## tungsten titanium molybdenum sulfide W2TiMoS8 (P3m1, No. 156)
rVV10 results
lowest optical phonon at the zone centre (negative if imaginary): 16.80 cm⁻¹

## Zr6CN5 (P-3m1)
PET-OMat-S (machine-learned potential) results
lowest optical phonon at the zone centre (negative if imaginary): 86.47 cm⁻¹